Computed values

| compound | symmetry | functional | unit cell volume (Z = 2) [Å³] |
|---|---|---|---|
| Pu2Ti2O7 | C2/m | r2SCAN | 348.0 |